Simulation summary

compound & space group & theory & result \\
\hline
Cu2S (cuprous sulfide) & P4/nmm & r²SCAN+rVV10 & unit-cell volume 102.6 Å³; number of atoms in the cell 6; volume per atom 17.10 Å³ \\
PbSnS3 & P4/mbm & AM05 & unit-cell volume 238.9 Å³; number of formula units Z 2 \\
NiAuIn4 & P4/mmm & HSE & unit-cell volume (Z = 1) 129.1 Å³ \\
Ti7Bi & I4/mmm & PET-MAD-S 1.6 (machine-learned potential) & unit-cell volume 291.6 Å³; number of atoms in the cell 16 \\
orthorhombic sodium hydroxide & - & r²SCAN & unit-cell volume (12 atoms) 123.1 Å³; volume per atom 10.26 Å³ \\
NaLaHf2O6 & Imm2 & r²SCAN & unit-cell volume 262.7 Å³; number of atoms in the cell 20 \\
V3S4 (trivanadium tetrasulfide) & C2/m & r²SCAN & unit-cell volume (14 atoms) 232.5 Å³ \\
TiFePtNi & Pmmm & LDA & unit-cell volume (4 atoms) 49.21 Å³ \\
Ba8Ir4Al3Ga & R3m & r²SCAN & unit-cell volume (hexagonal axes) 1797 Å³; number of formula units Z 3; volume per atom 37.43 Å³ \\
TaHfSi2 & R-3m & GGA-PBE & unit-cell volume (hexagonal axes, Z = 3) 216.7 Å³ \\
HgCdP4N8 & C2 & r²SCAN & unit-cell volume 317.8 Å³; number of formula units Z 2; volume per atom 11.35 Å³ \\
3R-copper(I) aluminate & - & rigid-ion Morse (force field) & unit-cell volume (hexagonal axes, 12 atoms) 118.1 Å³ \\